Computed values

Compound & Symmetry & System & Functional & Wire grid polariser extinction ratio (ER) at 193 nm [dB] & Transmittance of the wire-grid polarizer at 193 nm [%] \\
\hline
Ir-Al compound IrAl₃ & P6₃/mmc & gap: HSE06, wavelength: 193, period: 100, width: 30, height: 150 & Meep, on r²SCAN & 25.4 & 37 \\